Q: What does PBEsol+DMFT give for Mn2AlSi2 (P-3m1) (remark: not the ground state)?
A: The linear specific heat coefficient γ is 44.290 mJ/(mol K²).

Q: What does PBEsol+DMFT give for tetragonal NiPd2Ta (I4/mmm)?
A: The linear specific heat coefficient γ is 3.996 mJ/(mol K²).

Q: What does PBEsol+DMFT give for CuV2Si2 (P4/mbm)?
A: The linear specific heat coefficient γ is 21.665 mJ/(mol K²).

Q: What does PBEsol+DMFT give for hexagonal In5NiY3 (P-62m)?
A: The linear specific heat coefficient γ is 7.848 mJ/(mol K²).